Calculations on BS2 (space group P21/c, monoclinic) with an independent-particle absorption spectrum (r2SCAN, shifted to HSE06's gap) yield a birefringence at 589 nm of 0.738, a refractive index at 589 nm of 2.17 and a theoretical height of the onset of absorption above the band gap of 0.10 eV.
Calculations on Cs2HfF6 (space group P-3m1) (gap: own, wavelength: 589, thickness: 500) with DFT (r2SCAN) yield a birefringence at 589 nm of 0.019 and a Abbe number of 70.5.